When Cu2 S3 Si1 Te1 Zn1 in No. 8 is calculated with AMSET without the carriers' screening of phonons (r2SCAN's bands fitted to HSE06's, with spin-orbit coupling), the hole mobility at 600 K (AMSET) is 15 cm²/Vs, the (S²σ)_max for hole doping (AMSET, T = 600 K) is 19.6 μW/(cm K²), the S (AMSET, p = 10¹⁹ cm⁻³, T = 600 K) is 494 uV/K, the p-type zT_max at 600 K for an assumed κ$_{lat}$ is 0.81, the AMSET hole mobility along the second-best axis at 600 K is 7 cm²/Vs and the polar optical phonon scattering rate of holes in the pure crystal at 600 K is 130.1 per ps.